Q: What does PBEsol give for cubic CrAu3 intermetallic [Pm-3m, #221] (parallel spin configuration)?
A: The cell volume per atom is 16.5 Å3/atom.

Task: estimate the r2SCAN+U+rVV10 result for monoclinic cesium sodium cobalt chloride CsNaCoCl4 [P2_1/m, #11].
Answer: cell volume per atom 28.2 Å3/atom